r²SCAN+rVV10 run on P3121 BaZnO2(10-12) on Fd-3m Ge(110), fit 2 finished: work of separation = 1.68 J/m², shortest distance across = 1.81 Å, interface dipole = -1.93 eV